With HSE06 with r2SCAN's spin-orbit shift, we obtain for a WSTe/MoTe2 van der Waals heterostructure a calculated bandgap of the bottom layer of 1.37 eV and a calculated bandgap of the top layer of 1.65 eV.

With HSE06 with r2SCAN's spin-orbit shift, we obtain for PtSeS on BiOBr a calculated bandgap of the bottom layer of 3.083 eV and a calculated bandgap of the top layer of 2.111 eV.

With HSE06 with r2SCAN's spin-orbit shift, we obtain for HfS2 on SiH a calculated bandgap of the bottom layer of 2.907 eV and a calculated bandgap of the top layer of 2.007 eV.

With HSE06 with r2SCAN's spin-orbit shift, we obtain for a HfSeS/Mo0.5W0.5S2 van der Waals heterostructure a calculated bandgap of the bottom layer of 2.05 eV and a calculated bandgap of the top layer of 1.41 eV.

Calculations on a WTeSe/HfS2 van der Waals heterostructure with HSE06 with r2SCAN's spin-orbit shift yield a calculated bandgap of the bottom layer of 2.01 eV and a calculated bandgap of the top layer of 1.49 eV.